First-principles data

compound & space group & system & functional & Sommerfeld constant [mJ/(mol K²)] \\
\hline
Mg$_{6}$Ir$_{2}$Rh (0001) surface & P-3m1 & 8.4 Å thick layer & PBEsol+DMFT & 10.224 \\
Sc$_{6}$RuSe$_{2}$ & P-62m & under 6 GPa & PBEsol+DMFT & 16.857 \\